## AlV8W3 (space group R3m, No. 160)
r2SCAN results
reflectivity at 450 nm: 56 %
reflectivity at 550 nm: 60 %
reflectivity at 633 nm: 60 %
reflectivity at 650 nm: 60 %

## As2HfTi2 (space group P4/mbm, No. 127)
r2SCAN results
reflectivity at 450 nm: 44 %
reflectivity at 550 nm: 49 %
reflectivity at 633 nm: 55 %
reflectivity at 650 nm: 55 %

## Bi2InPd8 (space group Immm, No. 71)
r2SCAN results
reflectivity at 450 nm: 54 %
reflectivity at 550 nm: 61 %
reflectivity at 633 nm: 63 %
reflectivity at 650 nm: 64 %

## AgLaZn2 (space group Pnma, No. 62)
r2SCAN results
reflectivity at 450 nm: 60 %
reflectivity at 550 nm: 61 %
reflectivity at 633 nm: 59 %
reflectivity at 650 nm: 60 %

## AgAs2CuLa2O2 (space group P-4m2, No. 115)
r2SCAN results
reflectivity at 450 nm: 31 %
reflectivity at 550 nm: 27 %
reflectivity at 633 nm: 21 %
reflectivity at 650 nm: 20 %

## Ga2Pd2ScY (space group P-3m1, No. 164)
r2SCAN results
reflectivity at 450 nm: 43 %
reflectivity at 550 nm: 47 %
reflectivity at 633 nm: 53 %
reflectivity at 650 nm: 55 %

## MoTa3 (space group P4/nmm, No. 129)
r2SCAN results
reflectivity at 450 nm: 51 %
reflectivity at 550 nm: 52 %
reflectivity at 633 nm: 51 %
reflectivity at 650 nm: 51 %

## PdSrZn (space group Pnma, No. 62)
r2SCAN results
reflectivity at 450 nm: 52 %
reflectivity at 550 nm: 63 %
reflectivity at 633 nm: 59 %
reflectivity at 650 nm: 58 %

## NiRhW (space group Imm2, No. 44)
r2SCAN results
reflectivity at 450 nm: 60 %
reflectivity at 550 nm: 61 %
reflectivity at 633 nm: 62 %
reflectivity at 650 nm: 61 %

## Y4Se3S (space group Cmmm)
r2SCAN results
reflectivity at 450 nm: 30 %
reflectivity at 550 nm: 57 %
reflectivity at 633 nm: 67 %
reflectivity at 650 nm: 68 %

## Ga4Ru5W (space group P4/mmm, No. 123)
r2SCAN results
reflectivity at 450 nm: 48 %
reflectivity at 550 nm: 49 %
reflectivity at 633 nm: 46 %
reflectivity at 650 nm: 46 %

## Au3Mg4Pt (space group P4/mmm, No. 123)
r2SCAN results
reflectivity at 450 nm: 81 %
reflectivity at 550 nm: 84 %
reflectivity at 633 nm: 85 %
reflectivity at 650 nm: 84 %

## La3Ru4Ga4 (space group I-43m)
r2SCAN results
reflectivity at 450 nm: 51 %
reflectivity at 550 nm: 45 %
reflectivity at 633 nm: 45 %
reflectivity at 650 nm: 45 %

## CuSnZnZr (space group Pmmm, No. 47)
r2SCAN results
reflectivity at 450 nm: 49 %
reflectivity at 550 nm: 50 %
reflectivity at 633 nm: 45 %
reflectivity at 650 nm: 45 %

## Au4Cu4In (space group I4/m, No. 87)
r2SCAN results
reflectivity at 450 nm: 57 %
reflectivity at 550 nm: 58 %
reflectivity at 633 nm: 73 %
reflectivity at 650 nm: 77 %

## Mg6Ag10Zn (space group P-31m)
r2SCAN results
reflectivity at 450 nm: 79 %
reflectivity at 550 nm: 75 %
reflectivity at 633 nm: 79 %
reflectivity at 650 nm: 80 %

## InIr6La12 (space group Im-3, No. 204)
r2SCAN results
reflectivity at 450 nm: 48 %
reflectivity at 550 nm: 52 %
reflectivity at 633 nm: 56 %
reflectivity at 650 nm: 58 %

## Au4Pd3Sc (space group Immm, No. 71)
r2SCAN results
reflectivity at 450 nm: 59 %
reflectivity at 550 nm: 58 %
reflectivity at 633 nm: 53 %
reflectivity at 650 nm: 53 %

## AuCa (space group Pnma, No. 62)
r2SCAN results
reflectivity at 450 nm: 37 %
reflectivity at 550 nm: 48 %
reflectivity at 633 nm: 66 %
reflectivity at 650 nm: 67 %

## MnNbTi3 (space group C2/m, No. 12)
r2SCAN results
reflectivity at 450 nm: 58 %
reflectivity at 550 nm: 58 %
reflectivity at 633 nm: 58 %
reflectivity at 650 nm: 58 %

## Hf2RhAu (space group P4/mmm)
r2SCAN results
reflectivity at 450 nm: 27 %
reflectivity at 550 nm: 51 %
reflectivity at 633 nm: 65 %
reflectivity at 650 nm: 68 %

## SrCaLa2Ir (space group P4/mmm)
r2SCAN results
reflectivity at 450 nm: 46 %
reflectivity at 550 nm: 56 %
reflectivity at 633 nm: 53 %
reflectivity at 650 nm: 52 %

## Cu8InY3 (space group R3m, No. 160)
r2SCAN results
reflectivity at 450 nm: 57 %
reflectivity at 550 nm: 54 %
reflectivity at 633 nm: 58 %
reflectivity at 650 nm: 58 %

## Ca3Ga5Si5Sr2 (space group P-6m2, No. 187)
r2SCAN results
reflectivity at 450 nm: 42 %
reflectivity at 550 nm: 43 %
reflectivity at 633 nm: 36 %
reflectivity at 650 nm: 35 %

## AlAu4La (space group Cmmm, No. 65)
r2SCAN results
reflectivity at 450 nm: 37 %
reflectivity at 550 nm: 60 %
reflectivity at 633 nm: 68 %
reflectivity at 650 nm: 69 %

## MnN3Np2 (space group Immm, No. 71)
r2SCAN results
reflectivity at 450 nm: 35 %
reflectivity at 550 nm: 35 %
reflectivity at 633 nm: 37 %
reflectivity at 650 nm: 38 %

## CaGe2IrY (space group C2/m, No. 12)
r2SCAN results
reflectivity at 450 nm: 44 %
reflectivity at 550 nm: 43 %
reflectivity at 633 nm: 43 %
reflectivity at 650 nm: 44 %

## BaMo3Se3 (space group P63/m, No. 176)
r2SCAN results
reflectivity at 450 nm: 38 %
reflectivity at 550 nm: 38 %
reflectivity at 633 nm: 35 %
reflectivity at 650 nm: 34 %

## Co2MgTa2 (space group P4/mbm, No. 127)
r2SCAN results
reflectivity at 450 nm: 53 %
reflectivity at 550 nm: 52 %
reflectivity at 633 nm: 54 %
reflectivity at 650 nm: 54 %

## Ru3Ta4V (space group Pmmm, No. 47)
r2SCAN results
reflectivity at 450 nm: 56 %
reflectivity at 550 nm: 57 %
reflectivity at 633 nm: 58 %
reflectivity at 650 nm: 58 %

## Co2InV (space group P4/mmm, No. 123)
r2SCAN results
reflectivity at 450 nm: 61 %
reflectivity at 550 nm: 55 %
reflectivity at 633 nm: 54 %
reflectivity at 650 nm: 55 %

## Au4PdSn3Sr2 (space group P-4m2, No. 115)
r2SCAN results
reflectivity at 450 nm: 56 %
reflectivity at 550 nm: 57 %
reflectivity at 633 nm: 58 %
reflectivity at 650 nm: 58 %